compound	symmetry	system	theory	remark	result
SiTe2	I-42d	-	HSE06 hybrid DFT	-	theoretical smallest direct gap 2.22 eV
ordered ZnTe0.5Se0.5	No. 160	holes in the valence band	HSE06 + spin-orbit coupling	-	highest power factor normalised by the relaxation time at room temperature 3.4 ×10¹⁰ W/(m K² s); highest power factor normalised by the relaxation time at 600 K 10 ×10¹⁰ W/(m K² s); highest power factor normalised by the relaxation time at 900 K 19 ×10¹⁰ W/(m K² s)
β-V2N	P-31m	-	r2SCAN meta-GGA	-	electrical resistivity along the a axis at room temperature 42 μΩ-cm; ρ (I ∥ c) at room temperature 30 μΩ-cm
RuCuAg2Co2	No. 12	-	HSE06 hybrid DFT	-	total magnetic moment per atom 0.98 μB per atom
W2CoCl10	No. 9	-	r2SCAN+U+rVV10	-	energy above hull (E_hull) 18 meV/atom; theoretical density 4.09 g/cm^3
WPtCl6	No. 12	-	r2SCAN+rVV10	-	enthalpy of formation -0.90 eV atom⁻¹
GaCu2Sr	No. 166	-	r2SCAN meta-GGA	-	electrical resistivity at 300 K 14.0 μΩ-cm
ZrCe2Na3Se6	No. 12	-	r2SCAN+rVV10	-	energy above hull (E_hull) 38 meV/atom; cohesive energy 4.64 eV atom⁻¹; theoretical density 4.90 g/cm^3
Ca12H4Si3O16	No. 81	-	r2SCAN meta-GGA	-	enthalpy of formation -2.79 eV atom⁻¹
LiZrNO	P-6m2	-	DD-RSH-CAM	-	theoretical Eg^dir 3.350 eV
HoAuSn(110) (F-43m) covered by CuGaS2(101) (I-42d)	-	-	r2SCAN+rVV10 with HSE06 band edges	4f levels left out	valence band step from HoAuSn to CuGaS2 -1.21 eV; conduction band step from HoAuSn to CuGaS2 0.93 eV
beta-Y2NCl3	-	-	HSE06 hybrid DFT	-	ε∞ 3.58; refractive index n 1.89; optical birefringence 0.129; optical reflectivity at photon energies below Eg 0.095; electronic dipole polarizability 15.2 Å³ per formula unit
Cu3GdO3	No. 13	-	r2SCAN+rVV10	-	theoretical smallest direct gap 1.01 eV
CuLa2PN	No. 11	-	r2SCAN meta-GGA	-	ρ × λ (worst axis) 58.2 ×10⁻¹⁶ Ω m²
Cd2Cs6O5	No. 8	-	r2SCAN+rVV10	-	energy above hull (E_hull) 28 meV/atom; cohesive energy 2.92 eV atom⁻¹; theoretical density 5.24 g/cm^3
Ba2Pd3Ag	R-3m	-	r2SCAN meta-GGA	-	number of electrons in occupied 5p states per Ba atom 6.0; EF-referenced center of mass of the occupied Ba 5p partial DOS -14.13 eV; number of electrons in occupied 4d states per Pd atom 9.6; EF-referenced center of mass of the occupied Pd 4d partial DOS -2.71 eV; number of electrons in occupied 4d states per Ag atom 9.8; EF-referenced center of mass of the occupied Ag 4d partial DOS -5.18 eV
Na2Ge2S5	No. 63	-	r2SCAN meta-GGA	-	ωLO,max 460 cm-1
SnCrRb2Br6	No. 139	-	r2SCAN+U+rVV10	-	volume per atom 33.2 A^3/atom
La8Ru3Ir2	C2/m	-	r2SCAN meta-GGA	-	total magnetic moment per atom 0.00 μB per atom
BeCu2SiTe4	No. 121	conduction-band electrons	HSE06 + spin-orbit coupling	-	highest power factor normalised by the relaxation time at room temperature 7.8 ×10¹⁰ W/(m K² s); highest power factor normalised by the relaxation time at 600 K 30 ×10¹⁰ W/(m K² s); highest power factor normalised by the relaxation time at 900 K 54 ×10¹⁰ W/(m K² s)
Sr3SbN	No. 194	evaluated at temperature T = 300 K	r2SCAN+rVV10	-	median group velocity of heat-carrying phonons along the direction of lowest thermal conductivity 1.7 km/s; median lifetime of phonons carrying heat along the worst-conducting direction 7.8 ps
Mn3SiSe5	No. 2	-	r2SCAN+rVV10	-	volume per atom 21.6 A^3/atom
TiSbPoO6	No. 149	-	r2SCAN meta-GGA	-	volume per atom 12.8 A^3/atom
NbN	No. 109	+2.4% biaxial strain parallel to (001)	DFT (PBEsol)	doubtful	static εr 33.0
Li3CoCO7P	No. 11	-	r2SCAN+U shifted to the HSE06 gap	-	threshold energy for direct absorption of 1 per micrometer 5.81 eV; theoretical absorption edge offset above Eg 0.94 eV; threshold energy for direct absorption of 10 per micrometer 6.52 eV; coefficient of direct absorption for 589 nm light 0.00 per μm; photovoltaic efficiency limit of a 0.5 μm film from direct optical transitions 0.0 %
matlockite-type SrClF	P4/nmm	interstitial F	r2SCAN with HSE06 band edges	further charges may be stable	number of unpaired electrons in the +1 charge state 0.00; number of unpaired electrons in the 0 charge state 1; number of unpaired electrons in the -1 charge state 0.00
Sr2CuZn5	Cmcm	-	r2SCAN meta-GGA	-	average QTAIM charge of Sr 1.34 e; average QTAIM charge of Cu -0.76 e; average QTAIM charge of Zn -0.38 e
AgMgLa2	No. 123	-	r2SCAN meta-GGA	-	enthalpy of formation -0.15 eV atom⁻¹
Y8Ge5Sb	No. 82	-	r2SCAN meta-GGA	-	g(EF) 0.57 per eV per atom
CsLi2O3H3	No. 11	holes in the valence band	r2SCAN + spin-orbit coupling	The holes are so heavy that they may hop rather than move in bands, which the calculation assumes	S at carrier concentration 1e+18 cm⁻³ and T = 300 K 772 μV/K; S at carrier concentration 1e+19 cm⁻³ and T = 300 K 574 μV/K; S at carrier concentration 1e+20 cm⁻³ and T = 300 K 379 μV/K; S at carrier concentration 1e+21 cm⁻³ and T = 300 K 199 μV/K
BaTcO4	I41/a	-	r2SCAN meta-GGA	-	ab-plane hole mass 4.2 m_e
amorphous Fe57Nb17W11B15 (at.%)	-	-	r2SCAN meta-GGA	a learned potential made the glass	density (d) 9.330 g/cm^3; mean coordination number 12.22; mean bond length 2.604 Å; ΔEf 0.103 eV atom⁻¹